{"compound": "InGaNBi", "space_group": "Pm", "method": "PET-OMat-S (machine-learned potential)", "lowest ω_opt(Γ) (< 0 if imaginary) [cm-1]": 24.23}
{"compound": "rhombohedral AsISr₂", "space_group": "R3̄m", "system": "uniaxially strained by +3% along [11̄00]", "method": "r²SCAN", "remark": "without LO-TO splitting", "highest optical phonon frequency at Γ [cm-1]": 153}